Calculated properties

[r2SCAN+U+rVV10] Rb3Tl3CrBr8 (C2/m): E_VBM − E_VBM(opposite spin) = 1.01 eV, width of the fully spin-polarized energy window above the CBM = 1.30 eV
[r2SCAN+rVV10] C10H18CuN4O14P4 (P-1): E_VBM − E_VBM(opposite spin) = 0.10 eV, width of the fully spin-polarized energy window above the CBM = 2.66 eV
[r2SCAN+rVV10] Cs4Sc3NpSe8 (R-3m): E_VBM − E_VBM(opposite spin) = 1.30 eV, width of the fully spin-polarized energy window above the CBM = 0.08 eV
[r2SCAN+U] Ca3PuO6 (R-3): E_VBM − E_VBM(opposite spin) = 0.86 eV, width of the fully spin-polarized energy window above the CBM = 0.68 eV
[r2SCAN+U] SrNi(SO4)2 (R-3): E_VBM − E_VBM(opposite spin) = 0.27 eV, width of the fully spin-polarized energy window above the CBM = 1.87 eV
[r2SCAN+U] CsRbPuBr6 (Cc): E_VBM − E_VBM(opposite spin) = 0.13 eV, width of the fully spin-polarized energy window above the CBM = 1.20 eV
[r2SCAN+U] Sr2UMoO6 (P21/c): E_VBM − E_VBM(opposite spin) = 1.97 eV, width of the fully spin-polarized energy window above the CBM = 0.14 eV
[r2SCAN+U] K2CoCl2F2 (C2/m): E_VBM − E_VBM(opposite spin) = 0.34 eV, width of the fully spin-polarized energy window above the CBM = 1.36 eV
[r2SCAN+rVV10] Ca5AgCl12 (C2/m): E_VBM − E_VBM(opposite spin) = 0.12 eV, width of the fully spin-polarized energy window above the CBM = 4.56 eV
[r2SCAN+U] Ba2Ni3Fe8Sb2O22 (C2/m): E_VBM − E_VBM(opposite spin) = 0.41 eV, width of the fully spin-polarized energy window above the CBM = 0.62 eV